Formula  Space group  Case  Theory  Remark  Result  expt.
hcp hafnium metal  P63/mmc  -  DFT (PBEsol)  -  (ρλ)_ab 15.02 10⁻¹⁶ Ω m²; c-axis resistivity scaling figure of merit (ρ_0λ) 11.29 10⁻¹⁶ Ω m²  -
hcp Re  P63/mmc  at 7.5 GPa  DFT (r2SCAN)  -  phonon resistivity ρ_ph perpendicular to c at T = 300 K 15.04 μΩ·cm; phonon resistivity ρ_ph parallel to c at T = 300 K 10.75 μΩ·cm; e-ph coupling constant 0.761; electron mean free path at 300 K 5.361 nm  Re (P63/mmc) at ambient pressure: resistivity = 17.5 μΩ cm (single crystal, in the basal plane, 275 K), electron–phonon coupling constant = 0.46 (by McMillan's formula); Re (hcp, P63/mmc) at ambient pressure: resistivity = 17.63 μΩ cm (single crystal, along c, 300 K)
Zr2Hg  I4/mmm  -  DFT (PBEsol)  -  calculated band-gap energy 0.00 eV  -
hexagonal TiAgSc2N4  P-6m2  -  DFT (PBEsol)  -  volume 12.7 Å^3/atom  -
cubic Rb3CsF4  Pm-3m  -  PET-OMAD-S (machine-learned potential)  -  volume 23.3 Å^3/atom  -
rhombohedral PbGe2Si2  R3m  at 1 gigapascals  rev-vdW-DF2  -  density of states N(E) averaged over approximately E_F ± 0.2 eV 0.084 states/eV per atom  -
cubic disilver selenide  Fd-3m  -  DFT (r2SCAN)  -  theoretical density 2.68 g/cm^3; E_compound − E_competing phases 256 meV/atom; cohesive energy E_c 2.63 eV per atom  Ag2Se (P212121): density = 8.187 g/cm³, cohesive energy = 2.91 eV per atom (heats of formation)
monoclinic V6CrLiO8  C2/m  -  r²SCAN+U  -  theoretical density 5.29 g/cm^3; E_compound − E_competing phases 65 meV/atom  -
tetragonal SnTiC2  P-4m2  -  HSEsol  -  calculated band-gap energy 1.41 eV  -
hexagonal TlPt  P63/mmc  -  DFT (r2SCAN)  -  volume 21.8 Å^3/atom  -
cubic perovskite caesium calcium fluoride  -  -  RPBE  -  volume 20.0 Å^3/atom  -
Bi2Br3Cl3  P312  -  r²SCAN+rVV10  with a line 91% as strong at 154 cm⁻¹  dominant Raman peak position (120–400 cm⁻¹ window) 235 cm⁻¹  -